DFT results

Formula; Space group; lab value; Functional; Distance to the convex hull [meV/atom]; Atomization energy per atom [eV/atom]; Density [g cm⁻³]; SOC-corrected formation energy [eV/atom]
Ca2Sb2S5; P21/c; density = 3.52 g/cm³ (X-ray density, X-ray diffraction); r²SCAN+rVV10; 1; 4.10; 3.56; -1.276